Simulation summary

[r²SCAN+rVV10] BaAg2NpBr8 (P-1): formation energy relative to the convex hull = 53 meV atom⁻¹, atomization energy per atom = 3.52 eV per atom, D_calc = 5.24 g/cm3, formation energy with SOC = -1.405 eV per atom
[r²SCAN+rVV10] (C4H8O2S2)(C4H6O4) (P-1): formation energy relative to the convex hull = 170 meV atom⁻¹, atomization energy per atom = 4.41 eV per atom, D_calc = 1.70 g/cm3
[r²SCAN] Hf2RhIrBi2 (Pm): formation energy relative to the convex hull = 0.0 meV atom⁻¹, atomization energy per atom = 5.70 eV per atom, D_calc = 13.57 g/cm3, formation energy with SOC = -0.668 eV per atom
[r²SCAN] perovskite bismuth indate (Pna21): formation energy relative to the convex hull = 29 meV atom⁻¹, atomization energy per atom = 4.18 eV per atom, D_calc = 8.73 g/cm3, formation energy with SOC = -1.447 eV per atom
[r²SCAN+U] Sr4Cr3O10 (I4/mmm): formation energy relative to the convex hull = 20 meV atom⁻¹, D_calc = 5.46 g/cm3
[r²SCAN+rVV10] Cu2BeSnTe4 (I-4): formation energy relative to the convex hull = 15 meV atom⁻¹, atomization energy per atom = 3.43 eV per atom, D_calc = 5.96 g/cm3, formation energy with SOC = -0.218 eV per atom
[r²SCAN+rVV10] Cs2KGdCl6 (Fm-3m): formation energy relative to the convex hull = 17 meV atom⁻¹, atomization energy per atom = 3.98 eV per atom, D_calc = 3.25 g/cm3
[r²SCAN] Fr2ReF7 (C2/c): formation energy relative to the convex hull = 0.0 meV atom⁻¹, D_calc = 6.51 g/cm3, formation energy with SOC = -2.715 eV per atom
[r²SCAN+U] Na2YPuO4 (P2/m): formation energy relative to the convex hull = 20 meV atom⁻¹, D_calc = 6.36 g/cm3
[r²SCAN+rVV10] Li2LaYTe4 (P2/m): formation energy relative to the convex hull = 23 meV atom⁻¹, atomization energy per atom = 4.28 eV per atom, D_calc = 5.22 g/cm3, formation energy with SOC = -1.546 eV per atom
[r²SCAN+rVV10] CdGaCl4 (P-1): formation energy relative to the convex hull = 52 meV atom⁻¹, atomization energy per atom = 2.89 eV per atom, D_calc = 3.35 g/cm3
[r²SCAN+rVV10] C10H6ClNO2 (P21/c): formation energy relative to the convex hull = 398 meV atom⁻¹, atomization energy per atom = 5.22 eV per atom, D_calc = 1.62 g/cm3
[r²SCAN] Sc2AlCrS6 (R3): formation energy relative to the convex hull = 94 meV atom⁻¹, atomization energy per atom = 4.87 eV per atom, D_calc = 3.14 g/cm3
[r²SCAN] KH2Cl3 (C2/c): formation energy relative to the convex hull = 11 meV atom⁻¹, atomization energy per atom = 2.72 eV per atom, D_calc = 1.82 g/cm3
[r²SCAN] NaBi(SeO4)2 (C2/m): formation energy relative to the convex hull = 23 meV atom⁻¹, atomization energy per atom = 3.66 eV per atom, D_calc = 4.61 g/cm3, formation energy with SOC = -1.015 eV per atom
[r²SCAN+rVV10] BaLaO2I (P21/m): formation energy relative to the convex hull = 39 meV atom⁻¹, atomization energy per atom = 5.80 eV per atom, D_calc = 5.26 g/cm3, formation energy with SOC = -3.079 eV per atom
[r²SCAN] AgGaSeS (Cc): formation energy relative to the convex hull = 3 meV atom⁻¹, atomization energy per atom = 3.38 eV per atom, D_calc = 5.19 g/cm3
[r²SCAN+rVV10] C22H26Br2CuN2O4 (P-1): formation energy relative to the convex hull = 258 meV atom⁻¹, atomization energy per atom = 4.68 eV per atom, D_calc = 1.85 g/cm3
[r²SCAN] CsF3 (caesium trifluoride) (R-3m): formation energy relative to the convex hull = 0.0 meV atom⁻¹, atomization energy per atom = 2.41 eV per atom, D_calc = 4.09 g/cm3
[r²SCAN] SrCd3(CO3)4 (R32): formation energy relative to the convex hull = 28 meV atom⁻¹, atomization energy per atom = 5.20 eV per atom, D_calc = 4.45 g/cm3
[r²SCAN] Bi14MoO24 (I4/m): formation energy relative to the convex hull = 110 meV atom⁻¹, atomization energy per atom = 4.00 eV per atom, D_calc = 8.86 g/cm3, formation energy with SOC = -1.121 eV per atom
[r²SCAN+rVV10] Rb2Sc2HfTe6 (C2/m): formation energy relative to the convex hull = 0.0 meV atom⁻¹, atomization energy per atom = 4.23 eV per atom, D_calc = 5.12 g/cm3, formation energy with SOC = -1.334 eV per atom
[r²SCAN+U+rVV10] NaTl3Mn2Cl8 (P-3m1): formation energy relative to the convex hull = 84 meV atom⁻¹, D_calc = 4.30 g/cm3, formation energy with SOC = -1.396 eV per atom
[r²SCAN] Sr2BeUS5 (Cmc21): formation energy relative to the convex hull = 57 meV atom⁻¹, atomization energy per atom = 5.01 eV per atom, D_calc = 4.57 g/cm3, formation energy with SOC = -1.939 eV per atom